Calculated properties

| compound | space group | functional | remark | result |
|---|---|---|---|---|
| orthorhombic Al4P3Sb | Pmm2 | PBEsol | - | volume of the unit cell 179.1 Å³; number of formula units Z 1 |
| In2Al2P3As | Pm | GFN1-xTB (tight binding) | - | volume of the unit cell (8 atoms) 189.3 Å³ |
| rhombohedral SiSb2Te4 | R-3m | r²SCAN+rVV10 | - | volume of the unit cell (hexagonal axes, Z = 3) 640.0 Å³; volume per atom 30.48 Å³ |
| orthorhombic K2PtAs2 | Cmcm | PBE | - | volume of the unit cell (Z = 4) 582.8 Å³ |
| monoclinic BaPd3Si5 | Cm | r2SCAN | - | volume of the unit cell 336.2 Å³; number of formula units Z 2 |
| ScNbO4 | I-4m2 | MACE-MPA-0 (machine-learned potential) | - | volume of the unit cell (12 atoms) 164.3 Å³; volume per atom 13.69 Å³ |
| rhombohedral CeZr2N4 | R-3m | r2SCAN | - | volume of the unit cell (hexagonal axes, 21 atoms) 277.6 Å³; volume per atom 13.22 Å³ |
| Ge3C | P3m1 | GFN1-xTB (tight binding) | - | volume of the unit cell 155.4 Å³; number of atoms in the cell 8 |
| hexagonal Y5In3 | P63/mcm | r2SCAN | - | volume of the unit cell (16 atoms) 470.9 Å³ |
| monoclinic TaSn3Se8 | P2/m | PBE+D3(BJ) | - | volume of the unit cell 300.6 Å³; number of formula units Z 1 |
| monoclinic C3H9Br2IS | C2/c | r2SCAN | - | volume of the unit cell (Z = 8) 2019 Å³; volume per atom 15.77 Å³ |
| orthorhombic Rb2P2S6 | Immm | r²SCAN+rVV10 | - | volume of the unit cell (20 atoms) 533.0 Å³ |
| tetragonal Rb2PtO2 | I4/mmm | r2SCAN | - | volume of the unit cell 240.1 Å³; number of atoms in the cell 10 |
| ScPb2TaO6 | Pmm2 | r2SCAN | - | volume of the unit cell (10 atoms) 138.2 Å³ |
| orthorhombic GeTi2O6 | C222 | PBE | - | volume of the unit cell (Z = 2) 346.2 Å³; volume per atom 19.24 Å³ |
| InGaSb2 | P3m1 | PBEsol | - | volume of the unit cell 126.3 Å³; number of atoms in the cell 4; volume per atom 31.58 Å³ |
| rhombohedral Tl3SrHgTa3O14 | R-3m | r²SCAN+rVV10 | - | volume of the unit cell (hexagonal axes) 877.1 Å³; number of atoms in the cell 66 |
| tetragonal HfZrC2 | P4/mmm | PBEsol | - | volume of the unit cell (4 atoms) 49.89 Å³ |
| MgRuRhSi | F-43m | SCAN | - | volume of the unit cell (Z = 4) 205.8 Å³; volume per atom 12.86 Å³ |
| monoclinic Fe3Ni7 | C2/m | EAM (force field) | - | volume of the unit cell (Z = 2) 208.2 Å³; volume per atom 10.41 Å³ |
| orthorhombic WTiV2C4 | Pmm2 | PBEsol | - | volume of the unit cell (Z = 1) 77.70 Å³; volume per atom 9.713 Å³ |
| tetragonal BaMg2PbSn | P4/nmm | r²SCAN+rVV10 | - | volume of the unit cell 295.3 Å³; number of formula units Z 2 |
| trigonal Sc3Rh2Au | P-3m1 | rSCAN | - | volume of the unit cell (6 atoms) 105.5 Å³ |
| Li4AgCl5 | P3m1 | r2SCAN | - | volume of the unit cell (Z = 2) 432.4 Å³ |
| tetragonal strontium difluoride | P4/nmm | r2SCAN | - | volume of the unit cell (Z = 2) 90.18 Å³ |
| monoclinic InGaAlAs3 | Cm | r2SCAN | - | volume of the unit cell 294.6 Å³; number of atoms in the cell 12 |
| InHS | P-1 | PET-OMAD-S+D3(BJ) (machine-learned potential) | doubtful: it relaxed to a cell whose proportions differ from the given one's by over 8% | volume of the unit cell 119.8 Å³; number of atoms in the cell 6 |
| K2TeI6 | Fm-3m | MACE-MPA-0 (machine-learned potential) | - | volume of the unit cell 1673 Å³; number of formula units Z 4 |
| AuSbSe2 | R-3m | r²SCAN+rVV10 | - | volume of the unit cell (hexagonal axes, 12 atoms) 356.2 Å³; volume per atom 29.68 Å³ |
| K2NiF4-type rubidium tetrafluorozincate | - | r²SCAN+D4+SOC | - | volume of the unit cell 231.7 Å³; number of formula units Z 2 |
| WAl31 | Pm-3m | r2SCAN | - | volume of the unit cell (32 atoms) 509.1 Å³; volume per atom 15.91 Å³ |
| Ga2AlB2Sb5 | R3m | r²SCANh | - | volume of the unit cell (hexagonal axes) 730.7 Å³; number of formula units Z 3; volume per atom 24.36 Å³ |